Simulation summary

Within r²SCAN, Sr₃Nb₆Si₄O₂₆ (space group No. 157) is found to have an E_form of -3.1 eV atom⁻¹.

Within r²SCAN, Y₂CuSi₃ (space group No. 187) is found to have an E_form of -0.7 eV atom⁻¹.